barium iron oxide (Ba3Fe2O6) [I4/mmm, #139]
functional: r²SCAN+U
net moment: 0.00 μB/formula unit

Ag24Sb7NS32 [Cm, #8]
functional: DFT (r2SCAN)
net moment: 0.00 μB/formula unit

TbNi3Cu2 intermetallic [P6/mmm, #191]
functional: DFT (r2SCAN)
remark: 4f moments left out
net moment: 0.00 μB/formula unit

2H delafossite AgAlO2
functional: DFT (r2SCAN)
net moment: 0.00 μB/formula unit

In4SbP3 [P-4m2, #115]
functional: r²SCAN+rVV10
net moment: 0.00 μB/formula unit

Zn2MoO4Br2 [C2, #5]
functional: r²SCAN+D4
net moment: 0.00 μB/formula unit

BaCo2Ga2 intermetallic [I4/mmm, #139]
functional: DFT (r2SCAN)
net moment: 0.00 μB/formula unit

Cs2LiPuBr6 [P-3m1]
functional: r²SCAN+rVV10
net moment: 0.00 μB/formula unit

perovskite RbCoF3
functional: revPBE
remark: in its own antiferromagnetic order
net moment: 0.00 μB/formula unit

LiYZrON2 [Imm2, #44]
functional: r²SCAN+rVV10
net moment: 0.00 μB/formula unit

MoZn7 intermetallic [Fm-3m, #225]
functional: DFT (r2SCAN)
net moment: 0.00 μB/formula unit

potassium mercury plutonium oxide (K4HgPu3O12) [P-1, #2]
functional: r²SCAN+U
net moment: 0.00 μB/formula unit

Cu2BeGeSe4 [I-4]
functional: DFT (r2SCAN)
net moment: 0.00 μB/formula unit

CrPd2 intermetallic [Fmmm, #69]
functional: hybrid DFT (HSE06)
net moment: 0.00 μB/formula unit

MgCrO3 [R-3]
functional: DFT (r2SCAN)
remark: another spin order may be lower
net moment: 2.0 μB/formula unit

yttrium iron fluoride (YFeF6) [Fm-3m, #225]
functional: DFT (r2SCAN)
remark: other calculations of this phase find no net moment
net moment: 5.00 μB/formula unit